DFT results

DFT (r2SCAN) predicts that AsLa2O2SbZn2 in No. 99 has a conventional cell volume of 161.9 Å³ and a number of atoms in the cell of 8. DFT (r2SCAN) gives Cl4Gd2S in No. 15 a conventional cell volume (Z = 4) of 668.9 Å³.